Q: What does r2SCAN+U+rVV10 give for monoclinic Tl$_3$Fe$_2$Br$_2$Cl$_7$ in C2/m, No. 12?
A: The formation energy is -1.06 eV per atom.

Q: What does WC give for rock salt PbSe in Fm$\bar{3}$m, No. 225 (under biaxial strain of +2.25% in the (001) plane)?
A: The energy relative to the unstrained cell is 11.91 meV/atom and the mean in-plane stress, positive in tension is 2.908 GPa.

Q: What does r²SCAN give for AgGaCl4 in Cmcm?
A: The density is 3.36 g/cm³ and the cohesive energy is 2.95 eV/atom.

Q: What does DFT-LDA give for triclinic As$_2$O$_3$ in P$\bar{1}$, No. 2?
A: The net magnetic moment is 0.00 μB per atom.

Task: estimate the r²SCAN result for orthorhombic Zr$_2$CoP in Pmmn, No. 59.
Answer: largest atomic moment 0.77 μB, magnetisation 0.00 T, size of the spin polarisation at Fermi level 0.0 % and lead of parallel spins over the best other order -13 meV per magnetic atom

Q: What does r2SCAN+rVV10 give for orthorhombic Mg<sub>2</sub>OsC<sub>6</sub>N<sub>6</sub> in Immm?
A: The static dielectric constant is 3.6.

Q: What does BLYP give for cubic Na$_2$ZnGe in F$\bar{4}$3m, No. 216?
A: The formation energy is -0.12 eV per atom.

Q: What does r²SCAN give for hexagonal Gd$_2$AuAs$_2$ in P6$_3$/mmc, No. 194?
A: The formation energy is -1.27 eV per atom.